First-principles data

Ca3Mo2O7 [Cc] by r²SCAN+U -> conventional cell volume (Z = 4) 610.1 Å³
B$_4$NSb$_3$ [Pmm2] by PET-MAD-S 1.6+D3(BJ) (machine-learned potential) -> volume of the unit cell (8 atoms) 116.6 Å³
C$_3$H$_2$F$_6$O$_4$S$_2$ [P2$_1$] by rVV10 -> volume of the conventional unit cell (Z = 2) 421.6 Å³
Hf$_2$WAl$_2$Ga [C2/m] by PBEsol -> unit cell volume 204.2 Å³, number of formula units Z 2, volume per atom 17.02 Å³
SiSF$_2$ [Pnna] by r²SCAN+rVV10 -> conventional cell volume (Z = 4) 293.3 Å³
Ir$_7$Zn [Fm$\bar{3}$m] by HSE06 -> unit cell volume 446.4 Å³, number of formula units Z 4
Ir2PrGe2 [P4/nmm] by PBEsol -> unit cell volume (Z = 2) 178.7 Å³, volume per atom 17.87 Å³
Nb3W5 [Im-3m] by r²SCAN+D3(BJ)-ATM -> cell volume V 263.0 Å³, number of formula units Z 2
MnPdCuSn [R$\bar{3}$m] by r2SCAN -> volume of the unit cell (hexagonal axes, 24 atoms) 376.6 Å³, volume per atom 15.69 Å³
TaSiSe [P4/nmm] by r²SCAN+rVV10 -> cell volume V (6 atoms) 110.6 Å³
Al$_3$As$_2$Sb [P3m1] by CHGNet 0.3.0 (machine-learned potential) -> unit cell volume (6 atoms) 151.8 Å³
WPdAu [P4/nmm] by r2SCAN -> unit cell volume (6 atoms) 96.12 Å³
MgCd4Se5 [R3m] by B3LYP+SOC -> unit cell volume (hexagonal axes) 889.4 Å³, number of formula units Z 3, volume per atom 29.65 Å³
CsPt3In5Ga [Pmmn] by r²SCAN+rVV10 -> unit cell volume (Z = 2) 498.4 Å³
B1 MgO by MACE-MPA-0 (machine-learned potential) -> cell volume V (Z = 4) 77.12 Å³
BaCa$_2$SiO$_5$ [P$\bar{4}$2m] by rigid-ion Morse (force field) -> conventional cell volume 140.4 Å³, number of atoms in the cell 9